| compound | symmetry | functional | result |
|---|---|---|---|
| CsGdZnTe3 | Cmcm | r2SCAN+rVV10 | unit cell volume 864.0 Å³; number of formula units Z 4 |
| NbRhPb | F-43m | PET-OMat-S (machine-learned potential) | unit cell volume (12 atoms) 249.2 Å³; volume per atom 20.77 Å³ |